Simulation summary

r2SCAN meta-GGA predicts that Cd1 Cu2 Ge1 S2 Te2 [#5] has a unit-cell volume of 385.5 Å³, a number of formula units Z of 2 and a volume per atom of 24.09 Å³.
PET-OMAD-S (machine-learned potential) predicts that Au1 K1 [#225] has a unit-cell volume (Z = 4) of 285.9 Å³.
r2SCANh predicts that Lu10 Mg3 O24 Ti3 [#2] has a unit-cell volume of 458.4 Å³, a number of formula units Z of 1 and a volume per atom of 11.46 Å³.
DFT-LDA gives Co1 O2 Zn1 [#156] (remark: not the ground state) a unit-cell volume of 43.93 Å³ and a number of atoms in the cell of 4.
r2SCAN meta-GGA gives Li1 O4 Rh1 Si1 [#62] a unit-cell volume (28 atoms) of 274.4 Å³.
MACE-MPA-0 (machine-learned potential) gives Mo1 Si6 Ti1 Zr1 [#3] a unit-cell volume (Z = 1) of 131.9 Å³.
DFT (PBEsol) predicts that Mg1 Pt5 Sn1 [#123] has a unit-cell volume (7 atoms) of 117.2 Å³ and a volume per atom of 16.75 Å³.
r2SCAN meta-GGA gives Al2 Ge3 N4 [#29] a unit-cell volume (Z = 8) of 964.1 Å³ and a volume per atom of 13.39 Å³.
PET-OMAD-S (machine-learned potential) predicts that CsGaS₂-mC16 has a unit-cell volume of 483.0 Å³, a number of formula units Z of 4 and a volume per atom of 30.18 Å³.
CHGNet 0.3.0 (machine-learned potential) gives C1 Si3 [#156] a unit-cell volume (Z = 1) of 56.41 Å³ and a volume per atom of 14.10 Å³.
SevenNet-l3i5 (machine-learned potential) gives VCu3 [P63/mmc] a unit-cell volume of 99.63 Å³ and a number of formula units Z of 2.
WC predicts that VAg3 [Pm-3m] has a unit-cell volume (Z = 1) of 67.18 Å³ and a volume per atom of 16.79 Å³.
MACE-MPA-0 (machine-learned potential) gives Zr3Ru3Ge2Si [P-62m] a unit-cell volume of 147.5 Å³, a number of atoms in the cell of 9 and a volume per atom of 16.39 Å³.
DFT (PBEsol) gives Al2 Ga2 P1 Sb3 [#25] a unit-cell volume of 212.3 Å³ and a number of formula units Z of 1.
optPBE-vdW gives HfTiAu2 [P4mm] a unit-cell volume of 74.07 Å³, a number of formula units Z of 1 and a volume per atom of 18.52 Å³.
HSE06 hybrid DFT predicts that B1 Ga4 P5 [#160] has a unit-cell volume (hexagonal axes) of 558.5 Å³, a number of atoms in the cell of 30 and a volume per atom of 18.62 Å³.
PET-OMAD-S (machine-learned potential) gives C1 Hf1 Sn1 Zr1 [#187] a unit-cell volume of 138.2 Å³ and a number of atoms in the cell of 8.
MACE-MPA-0+D3(BJ) (machine-learned potential) predicts that Cd1 Li1 O2 Rb1 [#12] has a unit-cell volume of 328.1 Å³, a number of atoms in the cell of 20 and a volume per atom of 16.41 Å³.
r2SCAN+rVV10 predicts that Sr2PAt [R-3m] has a unit-cell volume (hexagonal axes) of 423.7 Å³, a number of atoms in the cell of 12 and a volume per atom of 35.31 Å³.
MACE-MPA-0 (machine-learned potential) gives Cr3 Ge1 [#65] a unit-cell volume (Z = 2) of 99.18 Å³.
revTPSS gives CaGe2 [Cmmm] a unit-cell volume (6 atoms) of 137.6 Å³.
OFR2 predicts that Cd6 S5 Se1 [#156] has a unit-cell volume of 305.6 Å³ and a number of formula units Z of 1.
r2SCAN+rVV10 gives Al2 In1 N3 [#36] a unit-cell volume (Z = 4) of 283.4 Å³.
DFT (PBEsol) predicts that Mn1 Os2 V2 [#107] has a unit-cell volume of 127.8 Å³ and a number of atoms in the cell of 10.